formula, symmetry, theory, result
LaAs5, "P21/m, No. 11", r2SCAN meta-GGA, pressure coefficient of the band gap dE_g/dP 0.4 meV/GPa; theoretical dE_g/d ln V -0.02 eV; modulus of hydrostatic compression 48.7 GPa
TiGeSe6, "C2/m, No. 12", r²SCAN+rVV10, pressure coefficient of the band gap dE_g/dP -30.7 meV/GPa; theoretical dE_g/d ln V 0.78 eV; theoretical volume deformation potential of the minimum direct band gap 1.85 eV; modulus of hydrostatic compression 25.4 GPa
CuAlCr4Se8, F-43m, r2SCAN meta-GGA, pressure coefficient of the band gap dE_g/dP -33.6 meV/GPa; theoretical dE_g/d ln V 2.69 eV; theoretical volume deformation potential of the minimum direct band gap 2.83 eV; d ln μ/d ln V of the magnetic moment μ 0.50; modulus of hydrostatic compression 80.1 GPa
perovskite YRuO3, -, r2SCAN meta-GGA, pressure coefficient of the band gap dE_g/dP -5.8 meV/GPa; theoretical dE_g/d ln V 1.15 eV; theoretical volume deformation potential of the minimum direct band gap 1.18 eV; d ln μ/d ln V of the magnetic moment μ 0.52; modulus of hydrostatic compression 197 GPa